DFT results

When MgKSb (P4/nmm, No. 129) is calculated with r2SCAN meta-GGA, the volume of the unit cell is 191.6 Å³ and the number of formula units Z is 2. When RhTi4N3 (R-3m) is calculated with r2SCAN meta-GGA, the cell volume V (hexagonal axes, Z = 3) is 261.4 Å³.